Calculated properties

* Sr2CaBiO6 [#14]: DFT-r2SCAN energy above hull 76 meV/atom, cohesive energy 4.74 eV/atom, states at Fermi level 0.48 per eV per atom, unenhanced Sommerfeld coefficient 11.2 mJ/(mol K²), density 5.71 g/cm³, formation energy with spin-orbit coupling -2.193 eV/atom
* Ba2RuRhGe2 [#115], +0.5% strain applied along the [100] axis: PBEsol+DMFT electronic heat capacity coefficient γ 8.490 mJ/(mol K²)
* ThCF [#12]: DFT-r2SCAN energy above hull 0.0 meV/atom, cohesive energy 6.96 eV/atom, states at Fermi level 0.22 per eV per atom, unenhanced Sommerfeld coefficient 1.53 mJ/(mol K²), density 9.30 g/cm³, formation energy with spin-orbit coupling -2.139 eV/atom
* LiMnTeO6 [P312]: DFT-r2SCAN energy above hull 135 meV/atom, cohesive energy 4.10 eV/atom, states at Fermi level 0.43 per eV per atom, unenhanced Sommerfeld coefficient 9.00 mJ/(mol K²), density 4.86 g/cm³, formation energy with spin-orbit coupling -1.409 eV/atom